Bi1 Cu1 O8 P2 (P21/m, no. 11) | r²SCAN | elastic stiffness C44 29.6 GPa | elastic stiffness C55 25.5 GPa | elastic stiffness C66 15.4 GPa | elastic stiffness C15 5.5 GPa | elastic stiffness C25 15.6 GPa | elastic stiffness C35 14.1 GPa
Y4C5 (Pbam) | r2SCAN, for the best-conducting or the mean polarisation (remark: above a zero of ε1 at 1.51 eV that is too damped to count) | energy ħω_pl of the lowest plasma resonance (highest-conductivity or mean polarisation) 12.60 eV
Au-Sn-Bi compound Au3Sn2Bi2 (C2/m, no. 12) | mBEEF | average DOS within approximately ±0.4 eV of the Fermi level 0.380 states/eV per atom
beta-Si3N4, H_i-Al_Si | HSE | metastable (0/-) charge transition level above the VBM 4.87 eV | metastable (0/-) charge transition level below the CBM 0.91 eV | metastable (-/2-) charge transition level above the VBM 3.17 eV | metastable (-/2-) charge transition level below the CBM 2.61 eV
Mg1 O21 P6 Ta2 (P21/c, no. 14) | r²SCAN | splitting of the top two valence bands 0.00 eV
Ge5 Si1 (P3m1, no. 156) | r2SCAN0 (remark: doubtful: the run may have ended in a false, metastable or unconverged electronic or spin state) | theoretical band gap 1.75 eV
Ag2CdSiTeSe3 (Cm) | HSE06+SOC | thermoelectric power of the undoped crystal at 900 K with density-of-states scattering -639 μV K⁻¹
F12 In2 O6 Rh1 Ta3 (P-3, no. 147) | HSE | theoretical Eg^dir 4.35 eV | theoretical band gap in the presence of spin-orbit coupling 4.29 eV
La-Co-Zn compound LaCoZn2 (R3m, no. 160) | r²SCAN | ρλ along the worst axis 34.1 ×10⁻¹⁶ Ω m²
Nb-Mn compound Nb2Mn (I4/mcm, no. 140) | MACE-MPA-0 (machine-learned potential) | polycrystalline shear modulus in the Voigt-Reuss-Hill approximation 39.56 GPa | E_VRH 110.3 GPa | elastic tensor component C11 244.8 GPa | elastic tensor component C12 137.4 GPa | elastic tensor component C13 151.1 GPa | elastic tensor component C33 199.3 GPa
La3PdGe2 (Pnma) | r²SCAN | mean La Bader volume 25.7 Å³ | mean Pd Bader volume 23.6 Å³ | mean Ge Bader volume 32.0 Å³
NaMg3(HAsO4)2(AsO4) (C2/c) | r2SCAN shifted to the HSE06 gap | refractive index na at 589 nm 1.67 | n(589 nm, E ⊥ ab) 1.68 | refractive index for 589 nm light polarised parallel to the b-axis 1.71
gadolinium iridium silicide GdIrSi (Pnma, no. 62) | r²SCAN | elastic stiffness C44 98.7 GPa | elastic stiffness C55 80.3 GPa | elastic stiffness C66 87.9 GPa
zinc oxide ZnO2 (Pa-3, no. 205) | r²SCAN | mean Zn Bader volume 8.7 Å³ | mean O Bader volume 10.1 Å³
F1 La3 N4 Si1 (Pnma, no. 62), temp. 300 K | r²SCAN | ω at 50% κph accumulation (100 nm grains) 63 cm^-1 | ω at 90% κph accumulation (100 nm grains) 324 cm^-1
lanthanum aluminum hydride LaAlH6 (R-3m, no. 166), (01-12) facet, top layer H, then 2 H, from the bulk band edges | r²SCAN | surface electron affinity 3.21 eV
Ti-W compound TiW (P4/nmm, no. 129) | r²SCAN | EFG Vzz (Ti) -0.03 ×10²¹ V/m² | EFG Vzz (W) 1.67 ×10²¹ V/m² | EFG asymmetry (W) 0.00
Mn1 Na1 O4 P1 (Cmcm, no. 63) | HSE | maximum absolute site-projected moment within Mn spheres 4.22 Bohr magnetons
InGaCdO4 (Imma), on the lattice of InGaZnO4 | HSE03 | theoretical band gap 2.94 eV
C24H34N2O2Si2 (P-1, no. 2) | r2SCAN+rVV10 | EFG Vzz (O) 16.2 ×10²¹ V/m² | EFG asymmetry (O) 0.38 | size of the O NMR quadrupolar coupling CQ 10.1 MHz | highest O NQR frequency 2.93 MHz
thallium silver manganese chloride TlAgMnCl6 (P312, no. 149) | r2SCAN+U+rVV10 | me* (∥ ab) 0.32 m_e | effective electron mass in the c direction 0.30 m_e
Zr3Mn2Ni (P4/mmm) | r²SCAN | mean Zr Bader volume 16.9 Å³ | mean Mn Bader volume 19.6 Å³ | mean Ni Bader volume 18.2 Å³
strontium zinc silicide Sr3Zn4Si2 (C2/m, no. 12) | r²SCAN | ΔHf -0.40 eV per atom
zinc indium selenide Zn3In2Se6 (R3, no. 146), point defect F_Se, Wyckoff site 9b, x = 0.04, y = 0.37, z = 0.46, growth conditions minimizing the defect formation energy | r2SCAN+rVV10 with HSE06 band edges | formation energy (EF = Eg/2) 1.02 eV
Ba-In-Bi compound Ba2InBi2 (P4/mbm, no. 127) | r2SCAN+rVV10 | EFG Vzz (Ba) 3.87 ×10²¹ V/m² | EFG asymmetry (Ba) 0.00 | size of the Ba NMR quadrupolar coupling CQ 22.1 MHz | highest Ba NQR frequency 11.0 MHz | EFG Vzz (In) -9.96 ×10²¹ V/m² | EFG asymmetry (In) 0.00
Nb1 Si1 Te1 (P4/nmm, no. 129) | r2SCAN+rVV10 | mean Nb Bader volume 14.9 Å³ | mean Si Bader volume 15.8 Å³ | mean Te Bader volume 32.4 Å³
Ba-Ca-La-Rh compound BaCaLa2Rh (P4/mmm, no. 123) | r²SCAN | lightness (L*) 77 | redness (a*) -1 | b* 3 | CIELAB chroma 4
As1 B1 Ga1 N1 (P-6m2, no. 187), at 0.5 GPa | r2SCAN+rVV10 | theoretical band gap 0.22 eV
amorphous Ge36Ga9As6Se49 | r2SCAN with HSE06's shift (remark: a learned potential made the glass) | optical constant n at 1550 nm 3.310
BaZnSi (P63/mmc), (10-11) surface, ending in Zn over Si | r²SCAN | work function Φ 3.41 eV
As2 Cs1 O8 Sb1 (P-3, no. 147) | r²SCAN | average Cs Bader charge 0.92 e | average Sb Bader charge 3.20 e | average As Bader charge 2.85 e | average O Bader charge -1.23 e
Ag1 Cl6 Mn1 Sb1 (P-31c, no. 163) | r2SCAN+U+rVV10 | E_above_hull 36 meV/atom | theoretical density 3.70 g/cm³ | ΔEf with SOC -1.091 eV per atom